Simulation summary

Calculations on AgNiTe [P4/nmm, #129] with DFT-r2SCAN yield an average Bader charge of Ag of 0.11 e, an average Bader charge of Ni of 0.11 e and an average Bader charge of Te of -0.22 e.
With r²SCAN with HSE06 band edges, we obtain for a Ti-on-Mg antisite in Mg₂Ti₃O₈ [P6₃mc, #186] (on the 2b lattice site, (x, y, z) = (1/3, 2/3, 0.39)) (remark: further charges may be stable) a number of unpaired electrons in the +2 charge state of 0.00 and a number of unpaired electrons in the +1 charge state of 1.
Calculations on YNiRu₂C [P4/mmm, #123] with DFT-r2SCAN yield an unscreened Drude ħω_p of 3.46 eV, a lowest principal unscreened plasma frequency of 2.41 eV, a lowest plasmon excitation energy of 12.94 eV, a solar-weighted absorptance of an optically thick sample of 48 %, a T_vis of a 10 nm film of 23 % and a hyperbolic bandwidth of 0.00 eV.
With DFT-r2SCAN, we obtain for ScMgPt₂Ga₂ [P3̄m1, #164] a first-neighbor distance r(Pt–Ga) of 2.52 Å, a first-neighbor distance r(Mg–Ga) of 2.90 Å and a first-neighbor distance r(Sc–Pt) of 2.95 Å.